Simulation summary

Task: estimate the r²SCAN result for CuZnGe (space group F-43m).
Answer: conventional cell volume (12 atoms) 186.5 Å³

Task: estimate the rev-vdW-DF2 result for rhombohedral Pb2CaB6O12 (space group R-3).
Answer: unit-cell volume (hexagonal axes, 63 atoms) 747.2 Å³ and volume per atom 11.86 Å³